{"formula": "ZnAlPS", "sg": "R3m, rhombohedral", "case": "silver-on-aluminum substitution (Ag(Al))", "xc": "the study of a defect (r2SCAN, against HSE06's band edges, with one trapped carrier's self-interaction removed)", "defect's formation energy in mid-gap, under the growth that favours it [eV]": 1.96}
{"formula": "T2-MgAl₂C₂", "case": "boron-on-carbon substitution (B(C))", "xc": "the study of a defect (r2SCAN+rVV10, against HSE06's band edges)", "defect's formation energy in mid-gap, under the growth that favours it [eV]": 1.08}